Simulation summary

We ran HSE06+SOC on scandium gold silicide (ScAuSi) (#187) and found that its intrinsic σ/τ along the a axis at 300 K is 50 ×10¹⁸ per Ω m s, its intrinsic σ/τ along the a axis at 600 K is 55 ×10¹⁸ per Ω m s, its intrinsic σ/τ along the a axis at 900 K is 62 ×10¹⁸ per Ω m s, its intrinsic c-axis conductivity per unit relaxation time (σ_c/τ) at T = 300 K is 30 ×10¹⁸ per Ω m s, its intrinsic c-axis conductivity per unit relaxation time (σ_c/τ) at T = 600 K is 29 ×10¹⁸ per Ω m s and its intrinsic c-axis conductivity per unit relaxation time (σ_c/τ) at T = 900 K is 29 ×10¹⁸ per Ω m s.
When BaCaZnTe3 (Cmcm) is calculated with HSE06+SOC, the σ/τ (undoped, 900 K) is 8.5e-05 ×10¹⁸ per Ω m s.
When LaAgZnAs2 (P3m1) is calculated with r2SCAN+SOC (remark: The undoped crystal's own electrons and holes change the coefficient by 10 μV/K or more up to 10¹⁸ per cm³ at 600 K and up to 10¹⁹ at 900 K, and the second set's often at heavier doping and lower temperature too. Those values hang on the gap, and on giving electrons and holes the same relaxation time. r2SCAN usually makes a gap too narrow. HSE06 gives these bands a gap of 0.71 eV), the intrinsic σ/τ along the a axis at 300 K is 4.9e-05 ×10¹⁸ per Ω m s, the intrinsic σ/τ along the a axis at 600 K is 0.026 ×10¹⁸ per Ω m s, the intrinsic σ/τ along the a axis at 900 K is 0.34 ×10¹⁸ per Ω m s, the intrinsic c-axis conductivity per unit relaxation time (σ_c/τ) at T = 300 K is 3.8e-05 ×10¹⁸ per Ω m s, the intrinsic c-axis conductivity per unit relaxation time (σ_c/τ) at T = 600 K is 0.020 ×10¹⁸ per Ω m s and the intrinsic c-axis conductivity per unit relaxation time (σ_c/τ) at T = 900 K is 0.23 ×10¹⁸ per Ω m s.
We ran r2SCAN+SOC on ordered AgIn0.5Al0.5O2 (#164) (remark: The undoped crystal's own electrons and holes change the coefficient by 10 μV/K or more up to 10¹⁸ per cm³ at 900 K, and the second set's often at heavier doping and lower temperature too. Those values hang on the gap, and on giving electrons and holes the same relaxation time. r2SCAN usually makes a gap too narrow. HSE06 gives these bands a gap of 2.03 eV) and found that its σ/τ (undoped, 900 K) is 0.017 ×10¹⁸ per Ω m s.
We ran HSE06+SOC on In5SnSb3Te (P1) and found that its ratio of electrical conductivity to relaxation time along the highest-conductivity axis at 300 K without doping is 0.088 ×10¹⁸ per Ω m s, its ratio of electrical conductivity to relaxation time along the highest-conductivity axis at 600 K without doping is 0.58 ×10¹⁸ per Ω m s, its ratio of electrical conductivity to relaxation time along the highest-conductivity axis at 900 K without doping is 1.3 ×10¹⁸ per Ω m s, its undoped electrical conductivity over relaxation time along the second principal axis at 300 K is 0.085 ×10¹⁸ per Ω m s, its undoped electrical conductivity over relaxation time along the second principal axis at 600 K is 0.55 ×10¹⁸ per Ω m s and its undoped electrical conductivity over relaxation time along the second principal axis at 900 K is 1.2 ×10¹⁸ per Ω m s.
We ran r2SCAN+SOC on Sr2Bi2O2S3 (C2/m) and found that its σ/τ (undoped, 900 K) is 0.0026 ×10¹⁸ per Ω m s.
When Dy3InC (Pm-3m) is calculated with HSE06, the σ/τ (undoped, 300 K) is 14 ×10¹⁸ per Ω m s, the σ/τ (undoped, 600 K) is 17 ×10¹⁸ per Ω m s and the σ/τ (undoped, 900 K) is 21 ×10¹⁸ per Ω m s.
We ran r2SCAN+SOC on triclinic RuP4 (remark: The undoped crystal's own electrons and holes change the coefficient by 10 μV/K or more up to 10¹⁸ per cm³ at 900 K, and the second set's often at heavier doping and lower temperature too. Those values hang on the gap, and on giving electrons and holes the same relaxation time. r2SCAN usually makes a gap too narrow. HSE06 gives these bands a gap of 1.92 eV) and found that its ratio of electrical conductivity to relaxation time along the highest-conductivity axis at 900 K without doping is 0.0060 ×10¹⁸ per Ω m s, its undoped electrical conductivity over relaxation time along the second principal axis at 900 K is 0.0036 ×10¹⁸ per Ω m s and its undoped electrical conductivity over relaxation time along the third principal axis at 900 K is 0.0030 ×10¹⁸ per Ω m s.
When MgZn4Te5 (P3m1) is calculated with r2SCAN+SOC, the intrinsic σ/τ along the a axis at 900 K is 0.00020 ×10¹⁸ per Ω m s.
We ran HSE06+SOC on GeAs2 (#55) and found that its intrinsic σ/τ along the a axis at 600 K is 2.7e-05 ×10¹⁸ per Ω m s, its intrinsic σ/τ along the a axis at 900 K is 0.0026 ×10¹⁸ per Ω m s, its relaxation-time-normalized electrical conductivity of the undoped crystal parallel to the b axis at 600 K is 2.7e-05 ×10¹⁸ per Ω m s, its relaxation-time-normalized electrical conductivity of the undoped crystal parallel to the b axis at 900 K is 0.0032 ×10¹⁸ per Ω m s, its intrinsic c-axis conductivity per unit relaxation time (σ_c/τ) at T = 600 K is 6.4e-05 ×10¹⁸ per Ω m s and its intrinsic c-axis conductivity per unit relaxation time (σ_c/τ) at T = 900 K is 0.0075 ×10¹⁸ per Ω m s.
When FeAs2 (Pnnm) is calculated with HSE06+SOC, the intrinsic σ/τ along the a axis at 900 K is 0.0040 ×10¹⁸ per Ω m s and the relaxation-time-normalized electrical conductivity of the undoped crystal parallel to the b axis at 900 K is 0.0046 ×10¹⁸ per Ω m s.
When mercury beryllium telluride (Hg3BeTe4) (#215) is calculated with HSE06+SOC, the σ/τ (undoped, 600 K) is 0.0081 ×10¹⁸ per Ω m s and the σ/τ (undoped, 900 K) is 0.11 ×10¹⁸ per Ω m s.
When FePTe (#14) is calculated with r2SCAN+SOC (remark: The undoped crystal's own electrons and holes change the coefficient by 10 μV/K or more up to 10¹⁹ per cm³ at 900 K, and the second set's often at heavier doping and lower temperature too. Those values, of which some even have their sign reversed, hang on the gap, and on giving electrons and holes the same relaxation time. r2SCAN usually makes a gap too narrow), the ratio of electrical conductivity to relaxation time along the highest-conductivity axis at 600 K without doping is 0.00082 ×10¹⁸ per Ω m s, the ratio of electrical conductivity to relaxation time along the highest-conductivity axis at 900 K without doping is 0.045 ×10¹⁸ per Ω m s, the undoped electrical conductivity over relaxation time along the second principal axis at 600 K is 0.00071 ×10¹⁸ per Ω m s, the undoped electrical conductivity over relaxation time along the second principal axis at 900 K is 0.035 ×10¹⁸ per Ω m s, the undoped electrical conductivity over relaxation time along the third principal axis at 600 K is 0.00071 ×10¹⁸ per Ω m s and the undoped electrical conductivity over relaxation time along the third principal axis at 900 K is 0.035 ×10¹⁸ per Ω m s.
We ran r2SCAN+SOC on CrB-type VB (Cmcm) (remark: The undoped crystal's own electrons and holes change the coefficient by 10 μV/K or more up to 10²¹ per cm³ at 300 K, up to 10²¹ at 600 K and up to 10²¹ at 900 K, and the second set's often at heavier doping and lower temperature too. Those values, of which some even have their sign reversed, hang on the overlap, and on giving electrons and holes the same relaxation time. r2SCAN can close a real gap. HSE06 gives these bands no gap) and found that its intrinsic σ/τ along the a axis at 300 K is 250 ×10¹⁸ per Ω m s, its intrinsic σ/τ along the a axis at 600 K is 250 ×10¹⁸ per Ω m s, its intrinsic σ/τ along the a axis at 900 K is 250 ×10¹⁸ per Ω m s, its relaxation-time-normalized electrical conductivity of the undoped crystal parallel to the b axis at 300 K is 380 ×10¹⁸ per Ω m s, its relaxation-time-normalized electrical conductivity of the undoped crystal parallel to the b axis at 600 K is 370 ×10¹⁸ per Ω m s and its relaxation-time-normalized electrical conductivity of the undoped crystal parallel to the b axis at 900 K is 370 ×10¹⁸ per Ω m s.
When strontium calcium antimonide (Sr2Ca3Sb4) (#14) is calculated with HSE06+SOC, the σ/τ (undoped, 300 K) is 0.00037 ×10¹⁸ per Ω m s, the σ/τ (undoped, 600 K) is 0.13 ×10¹⁸ per Ω m s and the σ/τ (undoped, 900 K) is 1.1 ×10¹⁸ per Ω m s.
When thallium cadmium tin telluride (Tl2CdSnTe4) (#121) is calculated with HSE06+SOC, the intrinsic σ/τ along the a axis at 600 K is 0.0088 ×10¹⁸ per Ω m s, the intrinsic σ/τ along the a axis at 900 K is 0.14 ×10¹⁸ per Ω m s, the intrinsic c-axis conductivity per unit relaxation time (σ_c/τ) at T = 600 K is 0.0059 ×10¹⁸ per Ω m s and the intrinsic c-axis conductivity per unit relaxation time (σ_c/τ) at T = 900 K is 0.097 ×10¹⁸ per Ω m s.
We ran HSE06+SOC on sodium copper titanium sulfide (NaCuTiS3) (#62) and found that its intrinsic σ/τ along the a axis at 600 K is 7.1e-05 ×10¹⁸ per Ω m s, its relaxation-time-normalized electrical conductivity of the undoped crystal parallel to the b axis at 600 K is 0.0029 ×10¹⁸ per Ω m s, its relaxation-time-normalized electrical conductivity of the undoped crystal parallel to the b axis at 900 K is 0.097 ×10¹⁸ per Ω m s, its intrinsic c-axis conductivity per unit relaxation time (σ_c/τ) at T = 600 K is 0.00054 ×10¹⁸ per Ω m s and its intrinsic c-axis conductivity per unit relaxation time (σ_c/τ) at T = 900 K is 0.018 ×10¹⁸ per Ω m s.
We ran r2SCAN+SOC on calcium cadmium phosphide (CaCd2P2) (#164) and found that its intrinsic σ/τ along the a axis at 900 K is 0.0024 ×10¹⁸ per Ω m s and its intrinsic c-axis conductivity per unit relaxation time (σ_c/τ) at T = 900 K is 0.0011 ×10¹⁸ per Ω m s.
We ran HSE06+SOC on stannite-type Cu2CdSnTe4 and found that its intrinsic σ/τ along the a axis at 300 K is 7e-05 ×10¹⁸ per Ω m s, its intrinsic σ/τ along the a axis at 600 K is 0.030 ×10¹⁸ per Ω m s, its intrinsic σ/τ along the a axis at 900 K is 0.30 ×10¹⁸ per Ω m s, its intrinsic c-axis conductivity per unit relaxation time (σ_c/τ) at T = 300 K is 7.4e-05 ×10¹⁸ per Ω m s, its intrinsic c-axis conductivity per unit relaxation time (σ_c/τ) at T = 600 K is 0.030 ×10¹⁸ per Ω m s and its intrinsic c-axis conductivity per unit relaxation time (σ_c/τ) at T = 900 K is 0.28 ×10¹⁸ per Ω m s.
When PtGeSeS2 (#12) is calculated with r2SCAN+SOC (remark: The undoped crystal's own electrons and holes change the coefficient by 10 μV/K or more up to 10¹⁸ per cm³ at 900 K, and the second set's often at heavier doping and lower temperature too. Those values hang on the gap, and on giving electrons and holes the same relaxation time. r2SCAN usually makes a gap too narrow. HSE06 gives these bands a gap of 1.72 eV), the ratio of electrical conductivity to relaxation time along the highest-conductivity axis at 600 K without doping is 9.1e-05 ×10¹⁸ per Ω m s, the ratio of electrical conductivity to relaxation time along the highest-conductivity axis at 900 K without doping is 0.0062 ×10¹⁸ per Ω m s, the undoped electrical conductivity over relaxation time along the second principal axis at 600 K is 8.4e-05 ×10¹⁸ per Ω m s, the undoped electrical conductivity over relaxation time along the second principal axis at 900 K is 0.0056 ×10¹⁸ per Ω m s, the undoped electrical conductivity over relaxation time along the third principal axis at 600 K is 6e-05 ×10¹⁸ per Ω m s and the undoped electrical conductivity over relaxation time along the third principal axis at 900 K is 0.0037 ×10¹⁸ per Ω m s.
We ran r2SCAN+SOC on copper oxide (Cu2O) (#11) (remark: The undoped crystal's own electrons and holes change the coefficient by 10 μV/K or more up to 10²⁰ per cm³ at 300 K, up to 10²⁰ at 600 K and up to 10²¹ at 900 K, and the second set's often at heavier doping and lower temperature too. Those values, of which some even have their sign reversed, hang on the overlap, and on giving electrons and holes the same relaxation time. r2SCAN can close a real gap. HSE06 gives these bands a gap of 0.35 eV) and found that its σ/τ (undoped, 300 K) is 12 ×10¹⁸ per Ω m s, its σ/τ (undoped, 600 K) is 13 ×10¹⁸ per Ω m s and its σ/τ (undoped, 900 K) is 15 ×10¹⁸ per Ω m s.
We ran r2SCAN+SOC on lead tin telluride (Pb3SnTe4) (#123) (remark: The undoped crystal's own electrons and holes change the coefficient by 10 μV/K or more up to 10¹⁹ per cm³ at 300 K, up to 10¹⁹ at 600 K and up to 10²⁰ at 900 K, and the second set's often at heavier doping and lower temperature too. Those values, of which some even have their sign reversed, hang on the gap, and on giving electrons and holes the same relaxation time. r2SCAN usually makes a gap too narrow. HSE06 gives these bands a gap of 0.06 eV) and found that its intrinsic σ/τ along the a axis at 300 K is 1.2 ×10¹⁸ per Ω m s, its intrinsic σ/τ along the a axis at 600 K is 3.5 ×10¹⁸ per Ω m s, its intrinsic σ/τ along the a axis at 900 K is 7.5 ×10¹⁸ per Ω m s, its intrinsic c-axis conductivity per unit relaxation time (σ_c/τ) at T = 300 K is 1.4 ×10¹⁸ per Ω m s, its intrinsic c-axis conductivity per unit relaxation time (σ_c/τ) at T = 600 K is 3.8 ×10¹⁸ per Ω m s and its intrinsic c-axis conductivity per unit relaxation time (σ_c/τ) at T = 900 K is 7.5 ×10¹⁸ per Ω m s.
When trigonal HoH3 is calculated with r2SCAN+SOC (remark: The undoped crystal's own electrons and holes change the coefficient by 10 μV/K or more up to 10¹⁹ per cm³ at 300 K, up to 10¹⁹ at 600 K and up to 10²⁰ at 900 K, and the second set's often at heavier doping and lower temperature too. Those values hang on the gap, and on giving electrons and holes the same relaxation time. r2SCAN usually makes a gap too narrow. In the DFT code and without spin-orbit coupling, HSE06 gives these bands a gap of 0.18 eV), the intrinsic σ/τ along the a axis at 300 K is 1.6 ×10¹⁸ per Ω m s, the intrinsic σ/τ along the a axis at 600 K is 3.3 ×10¹⁸ per Ω m s, the intrinsic σ/τ along the a axis at 900 K is 5.2 ×10¹⁸ per Ω m s, the intrinsic c-axis conductivity per unit relaxation time (σ_c/τ) at T = 300 K is 1.6 ×10¹⁸ per Ω m s, the intrinsic c-axis conductivity per unit relaxation time (σ_c/τ) at T = 600 K is 3.4 ×10¹⁸ per Ω m s and the intrinsic c-axis conductivity per unit relaxation time (σ_c/τ) at T = 900 K is 5.2 ×10¹⁸ per Ω m s.
We ran HSE06+SOC on Y2CH2 (#164) and found that its σ/τ (undoped, 300 K) is 13 ×10¹⁸ per Ω m s, its σ/τ (undoped, 600 K) is 15 ×10¹⁸ per Ω m s and its σ/τ (undoped, 900 K) is 18 ×10¹⁸ per Ω m s.